{"compound": "CaHfGe2O7", "space_group": "#5", "system": "mobile holes (h⁺)", "method": "r2SCAN+SOC", "maximum S²σ/τ at 300 K [×10¹⁰ W/(m K² s)]": 11, "maximum S²σ/τ at 600 K [×10¹⁰ W/(m K² s)]": 16, "maximum S²σ/τ at 900 K [×10¹⁰ W/(m K² s)]": 17}
{"compound": "Y3BiO7", "space_group": "#63", "system": "mobile holes (h⁺)", "method": "r2SCAN+SOC", "maximum S²σ/τ at 300 K [×10¹⁰ W/(m K² s)]": 7.2, "maximum S²σ/τ at 600 K [×10¹⁰ W/(m K² s)]": 16, "maximum S²σ/τ at 900 K [×10¹⁰ W/(m K² s)]": 20}
{"compound": "SmN", "space_group": "#225", "system": "mobile holes (h⁺)", "method": "r2SCAN+SOC", "remark": "The undoped crystal's own electrons and holes change the coefficient by 10 μV/K or more up to 10¹⁹ per cm³ at 300 K, up to 10²⁰ at 600 K and up to 10²⁰ at 900 K, and the second set's often at heavier doping and lower temperature too. Those values, of which some even have their sign reversed, hang on the gap, and on giving electrons and holes the same relaxation time. r2SCAN usually makes a gap too narrow. In the DFT code and without spin-orbit coupling, HSE06 gives these bands a gap of 0.65 eV", "maximum power factor divided by relaxation time at 300 K with a Seebeck coefficient magnitude of at least 100 μV/K [×10¹⁰ W/(m K² s)]": 22}
{"compound": "Cd3BeS4", "space_group": "I-42m", "system": "electrons", "method": "r2SCAN+SOC", "maximum S²σ/τ at 300 K [×10¹⁰ W/(m K² s)]": 1.8, "maximum S²σ/τ at 600 K [×10¹⁰ W/(m K² s)]": 5.0, "maximum S²σ/τ at 900 K [×10¹⁰ W/(m K² s)]": 8.9}
{"compound": "monoclinic GaTe", "space_group": "C2/m", "system": "electrons", "method": "r2SCAN+SOC", "maximum S²σ/τ at 300 K [×10¹⁰ W/(m K² s)]": 12, "maximum S²σ/τ at 600 K [×10¹⁰ W/(m K² s)]": 34, "maximum S²σ/τ at 900 K [×10¹⁰ W/(m K² s)]": 66}
{"compound": "C24H20BRb", "space_group": "#121", "system": "electron transport", "method": "HSE06+SOC", "maximum S²σ/τ at 300 K [×10¹⁰ W/(m K² s)]": 6.4, "maximum S²σ/τ at 600 K [×10¹⁰ W/(m K² s)]": 7.8, "maximum S²σ/τ at 900 K [×10¹⁰ W/(m K² s)]": 7.9}
{"compound": "Hg(NH2)Cl", "space_group": "#51", "system": "mobile holes (h⁺)", "method": "r2SCAN+SOC", "maximum S²σ/τ at 300 K [×10¹⁰ W/(m K² s)]": 13, "maximum S²σ/τ at 600 K [×10¹⁰ W/(m K² s)]": 32, "maximum S²σ/τ at 900 K [×10¹⁰ W/(m K² s)]": 48}
{"compound": "Li4UO5", "space_group": "#87", "system": "mobile holes (h⁺)", "method": "HSE06+SOC", "maximum S²σ/τ at 300 K [×10¹⁰ W/(m K² s)]": 17, "maximum S²σ/τ at 600 K [×10¹⁰ W/(m K² s)]": 30, "maximum S²σ/τ at 900 K [×10¹⁰ W/(m K² s)]": 36}
{"compound": "GeSeS", "space_group": "#25", "system": "electron transport", "method": "HSE06+SOC", "maximum power factor divided by relaxation time at 300 K with a Seebeck coefficient magnitude of at least 100 μV/K [×10¹⁰ W/(m K² s)]": 3.9, "maximum power factor divided by relaxation time at 600 K with a Seebeck coefficient magnitude of at least 100 μV/K [×10¹⁰ W/(m K² s)]": 23, "maximum power factor divided by relaxation time at 900 K with a Seebeck coefficient magnitude of at least 100 μV/K [×10¹⁰ W/(m K² s)]": 48}
{"compound": "Hg2(H4TeO6)(H6TeO6)·2H2O", "space_group": "#2", "system": "electron transport", "method": "r2SCAN+SOC", "maximum S²σ/τ at 300 K [×10¹⁰ W/(m K² s)]": 12, "maximum S²σ/τ at 600 K [×10¹⁰ W/(m K² s)]": 22, "maximum S²σ/τ at 900 K [×10¹⁰ W/(m K² s)]": 29}
{"compound": "Zn2TeS", "space_group": "#8", "system": "electron transport", "method": "r2SCAN+SOC", "maximum power factor divided by relaxation time at 600 K with a Seebeck coefficient magnitude of at least 100 μV/K [×10¹⁰ W/(m K² s)]": 4.3, "maximum power factor divided by relaxation time at 900 K with a Seebeck coefficient magnitude of at least 100 μV/K [×10¹⁰ W/(m K² s)]": 10}
{"compound": "K2La2Ti3O10", "space_group": "I4/mmm", "system": "holes", "method": "HSE06+SOC", "maximum S²σ/τ at 300 K [×10¹⁰ W/(m K² s)]": 21, "maximum S²σ/τ at 600 K [×10¹⁰ W/(m K² s)]": 37, "maximum S²σ/τ at 900 K [×10¹⁰ W/(m K² s)]": 45}